According to r2SCAN, Y$_2$CuSi in Amm2 has a unit cell volume of 177.6 Å³ and a number of formula units Z of 2. According to SevenNet-0 (machine-learned potential), delta-NbN has a conventional cell volume of 88.27 Å³ and a number of formula units Z of 4. At the r2SCAN level, HfPd4Au4 in I4/mmm shows a conventional cell volume of 296.8 Å³ and a number of atoms in the cell of 18. According to r²SCAN+rVV10, AgGa$_4$S$_7$ in Pmn2$_1$ has a volume of the unit cell (24 atoms) of 574.8 Å³. According to PET-MAD-S 1.6 (machine-learned potential), Ge$_2$Sn$_3$ in R$\bar{3}$m has a unit-cell volume (hexagonal axes) of 910.6 Å³, a number of formula units Z of 6 and a volume per atom of 30.35 Å³. At the PET-OMat-S (machine-learned potential) level, PbSnSe$_2$ in R$\bar{3}$m shows a unit cell volume (hexagonal axes, Z = 3) of 346.8 Å³. At the PBEsol level, BaSe$_2$ in I4/mmm shows a volume of the unit cell (6 atoms) of 190.9 Å³ and a volume per atom of 31.82 Å³. At the r2SCAN level, BeSiAs$_2$ in Pmc2$_1$ shows a unit cell volume of 151.3 Å³ and a number of atoms in the cell of 8. According to HISS, ordered Ta$_{0.5}$Nb$_{0.5}$W$_3$ in P4/mmm has a unit cell volume (8 atoms) of 129.0 Å³. At the r2SCAN level, SrAg$_2$SnSi in I4mm shows a cell volume V (Z = 2) of 228.0 Å³. According to HSE06, Y$_2$Ni$_4$AlGe$_3$ in P$\bar{4}$m2 has a cell volume of 157.5 Å³ and a number of formula units Z of 1. At the PBEsol level, ordered Ba$_{0.5}$Ca$_{0.5}$F$_2$ in R$\bar{3}$m shows a unit cell volume (hexagonal axes, 18 atoms) of 296.3 Å³ and a volume per atom of 16.46 Å³. At the r2SCAN level, Zr$_3$Ni$_4$Sb$_4$ in I$\bar{4}$2m shows a cell volume V (Z = 2) of 442.4 Å³. According to PET-OMat-S (machine-learned potential), ordered In$_{0.4}$Ga$_{0.6}$P in I$\bar{4}$m2 has a unit cell volume of 459.9 Å³, a number of atoms in the cell of 20 and a volume per atom of 23.00 Å³. According to PET-OMat-S (machine-learned potential), RhCu$_{11}$ in C2/m has a cell volume V of 289.2 Å³ and a number of formula units Z of 2. At the MACE-MPA-0 (machine-learned potential) level, Nb$_4$V$_2$C$_3$ in C2/m shows a volume of the unit cell (Z = 2) of 236.7 Å³.